First-principles data

- InGaZnO4 (space group P2/m), F on O's site next to N on O's site, an ordered alloy: HSE06 (remark: the host may rearrange around N_O(+2)) complex binding energy (F_O^• + N_O^•• → (F_O–N_O)^•••, > 0 is attractive) -0.68 eV
- ferroelectric orthorhombic hafnium dioxide, oxygen–silicon complex (O_i–Si_Hf): r2SCAN complex binding energy (Si_Hf^• + O_i^× → (Si_Hf–O_i)^•, > 0 is attractive) 1.10 eV, complex binding energy (Si_Hf^× + O_i^× → (Si_Hf–O_i)^×, > 0 is attractive) 0.86 eV, complex binding energy (Si_Hf^× + O_i′′ → (Si_Hf–O_i)′′, > 0 is attractive) 1.04 eV
- gallium(III) nitride, hydrogen–fluorine complex (H_i–F_N): r2SCAN complex binding energy (F_N^•• + H_i^• → (F_N–H_i)^•••, > 0 is attractive) -0.79 eV, complex binding energy (F_N^× + H_i^• → (F_N–H_i)^•, > 0 is attractive) 2.25 eV
- β-trisilicon tetranitride, oxygen–germanium complex (O_N–Ge_Si): r2SCAN (remark: the host may rearrange around O_N(-1)) complex binding energy (Ge_Si^× + O_N′ → (Ge_Si–O_N)′, > 0 is attractive) 2.13 eV
- alpha-quartz silicon dioxide (space group P3221), lithium–nitrogen complex (Li_i–N_O): HSE06 (remark: the host may rearrange around N_O–Li_i(-2); some electrons of N_O–Li_i(-2) may be the host's own; the host may rearrange around Li_i(-1)) complex binding energy (Fermi energy at the conduction band edge, > 0 is attractive) -0.11 eV
- m-zirconium oxide, tantalum–strontium complex (Ta_Zr–Sr_Zr): r2SCAN complex binding energy (Sr_Zr′′ + Ta_Zr^• → (Sr_Zr–Ta_Zr)′, > 0 is attractive) 0.51 eV, complex binding energy (Sr_Zr′′ + Ta_Zr^× → (Sr_Zr–Ta_Zr)′′, > 0 is attractive) 0.20 eV
- ordered Hf0.5Zr0.5O2 (space group Pc), yttrium–lanthanum complex (Y_Hf–La_Hf), compositionally ordered alloy: r2SCAN complex binding energy (La_Hf^× + Y_Hf^× → (La_Hf–Y_Hf)^×, > 0 is attractive) 0.34 eV, complex binding energy (La_Hf′ + Y_Hf′ → (La_Hf–Y_Hf)′′, > 0 is attractive) -0.19 eV
- elemental silicon, carbon–gold complex (C_i–Au_Si): HSE06 (remark: Au_Si–C_i can rearrange into a lower defect) complex binding energy (Au_Si^× + C_i^× → (Au_Si–C_i)^×, > 0 is attractive) 1.44 eV, complex binding energy (Au_Si′ + C_i′ → (Au_Si–C_i)′′, > 0 is attractive) 1.57 eV